Calculated properties

When Zr4TiHfN6 (P3m1, No. 156) is calculated with DFT-PBEsol, the unit cell volume is 135.9 Å³ and the number of atoms in the cell is 12.
When LiCrW2O8 (C2/c, No. 15) is calculated with r2SCAN+U, the cell volume (48 atoms) is 513.1 Å³.
When LiZrNSe (Pmmn, No. 59) is calculated with r2SCAN+rVV10, the cell volume (8 atoms) is 136.6 Å³.
We ran PBE+U on CsTi3VO9 (Pmn21) and found that its volume of the unit cell (Z = 2) is 367.1 Å³.
When V4WOs (Cmmm, No. 65) is calculated with DFT-HSE06, the unit cell volume is 161.5 Å³ and the number of atoms in the cell is 12.
When pyrite-type osmium disulfide (Pa-3, No. 205) is calculated with r2SCAN-L, the unit cell volume (12 atoms) is 182.4 Å³.
We ran PET-OMat-S (machine-learned potential) on Y3Sc4AlN8 (Pmmm, No. 47) and found that its unit cell volume is 199.3 Å³ and its number of atoms in the cell is 16.
We ran DFT (LDA) on AlCoB (P4/nmm, No. 129) and found that its cell volume (Z = 2) is 58.95 Å³.
When Hf3ZrTi4Mn4Ru4 (P-43m, No. 215) is calculated with DFT-PBEsol, the volume of the unit cell is 235.0 Å³ and the number of formula units Z is 1.
When Lu2Y3V2O12 (C2/m) is calculated with PBE+U, the conventional cell volume (38 atoms) is 481.5 Å³ and the volume per atom is 12.67 Å³.
When NaAlSe2 (I4/mcm) is calculated with r2SCAN+rVV10, the unit-cell volume (Z = 4) is 361.6 Å³ and the volume per atom is 22.60 Å³.
We ran DFT-HSE06 on Mo2GeSi3 (Amm2, No. 38) and found that its cell volume V is 163.6 Å³ and its number of formula units Z is 2.
We ran DFT-r2SCAN on Li4PdNp3S8 (C2/m, No. 12) and found that its conventional cell volume (Z = 2) is 657.0 Å³.
We ran r2SCAN+U+rVV10 on MoO(PO4) (P4/n, No. 85) and found that its unit-cell volume is 158.9 Å³ and its number of formula units Z is 2.
We ran DFT-PBEsol on BaPtZnGa2 (I-4m2) and found that its unit cell volume is 210.8 Å³, its number of atoms in the cell is 10 and its volume per atom is 21.08 Å³.
When Ir2Cu2Pt (C2/m) is calculated with r2SCAN+rVV10, the volume of the conventional unit cell is 134.0 Å³, the number of formula units Z is 2 and the volume per atom is 13.40 Å³.
When BaGa2Ge2 (I4/mmm) is calculated with DFT-PBEsol, the unit cell volume is 227.1 Å³ and the number of formula units Z is 2.
We ran SevenNet-0 (machine-learned potential) on In2PAs (P3m1, No. 156) and found that its volume of the unit cell is 222.7 Å³ and its number of formula units Z is 2.
When InGa3Te2Se2 (Cm, No. 8) is calculated with PET-OMat-S+D3(BJ) (machine-learned potential), the volume of the conventional unit cell is 455.1 Å³, the number of atoms in the cell is 16 and the volume per atom is 28.44 Å³.
We ran DFT-PBE on Pu3Ru2In (P4/mmm, No. 123) and found that its unit-cell volume (Z = 2) is 260.0 Å³ and its volume per atom is 21.67 Å³.
We ran DFT-r2SCAN on La3Pd4Cu2 (C2/m, No. 12) and found that its unit-cell volume is 394.2 Å³ and its number of formula units Z is 2.
We ran MACE-MPA-0 (machine-learned potential) on Sc12AlSn3 (P4/mmm) and found that its unit cell volume (16 atoms) is 367.2 Å³.
When antiperovskite La3InN (Pm-3m, No. 221) is calculated with DFT-r2SCAN, the volume of the unit cell is 135.8 Å³, the number of atoms in the cell is 5 and the volume per atom is 27.16 Å³.
We ran r2SCAN+rVV10 on Ca3GeSe2S2 (Cmc21) and found that its conventional cell volume is 777.3 Å³ and its number of formula units Z is 4.